First-principles data

Formula  Method  Remark  Result
Cu(111)/V-terminated V3Si(001)  r2SCAN+rVV10  -  interface separation energy 3.37 J m-2; effective work of adhesion min(W_sep, 2γ_metal) 3.37 J m-2; Young's contact angle 35 °; film–substrate separation 1.11 angstrom
Fm-3m TiN(100) on Cmc21 Rb2S3(010)  r2SCAN+rVV10  this method failed a lab check: work of separation  work of separation per unit area 0.872 J m-2
La(100) [Fm-3m] deposited on LaOBr(001) [P4/nmm]  r2SCAN+rVV10  this method failed a lab check: work of separation  work of separation per unit area 0.51 J m-2
Fm-3m Cu(110) on Pbcn MgNb2O6(010)  r2SCAN+rVV10  this method failed a lab check: work of separation  work of separation per unit area 1.11 J m-2
F-43m GaAs(110) on R-3 CaPtF6(01-12)  r2SCAN+rVV10  -  work of separation per unit area 0.46 J m-2; shortest interfacial contact distance 2.07 angstrom; interface dipole potential 0.02 eV
MoO3(100) [Pnma] deposited on La2GeI2(0001) [R-3m]  r2SCAN+rVV10  -  work of separation per unit area 0.24 J m-2; shortest interfacial contact distance 3.25 angstrom; interface dipole potential 1.73 eV
KDyS2(10-11) [R-3m] deposited on Si(100) [Fd-3m]  r2SCAN+rVV10  -  work of separation per unit area 1.06 J m-2; shortest interfacial contact distance 2.22 angstrom; interface dipole potential -2.09 eV
TmN(100) [Fm-3m] deposited on Al2O3(0001) [R-3c]  r2SCAN+rVV10  -  work of separation per unit area 1.93 J m-2; shortest interfacial contact distance 1.86 angstrom; interface dipole potential 0.37 eV
NaCl(100) [Fm-3m] deposited on K2MgH4(001) [I4/mmm]  r2SCAN+rVV10  -  work of separation per unit area 0.422 J m-2; shortest interfacial contact distance 2.75 angstrom; interface dipole potential 0.819 eV
Ag(111) on WC-ended W2C(110) (ζ-Fe2N structure)  r2SCAN+rVV10  -  interface separation energy 2.37 J m-2; effective work of adhesion min(W_sep, 2γ_metal) 2.37 J m-2; Young's contact angle 23.7 °; film–substrate separation 1.86 angstrom
Ti3AlN(110) [Pm-3m] deposited on BN(110) [F-43m]  r2SCAN+rVV10  this method failed a lab check: work of separation  work of separation per unit area 2.77 J m-2
NdHg(100) [Pm-3m] deposited on TeO2(100) [P41212]  r2SCAN+rVV10  this method failed a lab check: work of separation  work of separation per unit area 1.24 J m-2